Calculated properties

At the PBEsol level, BaSrRu2O6 in Imm2 shows a unit cell volume of 246.4 Å³ and a number of formula units Z of 2. At the PBE level, Ho2Mn15In2 in R-3m shows a unit cell volume (hexagonal axes) of 810.0 Å³ and a number of atoms in the cell of 57. According to SG4, CeNiMg in P-62m has a unit cell volume (Z = 3) of 177.1 Å³. At the PBEsol level, Fe5Co in P-62m shows a unit cell volume (Z = 1) of 58.90 Å³.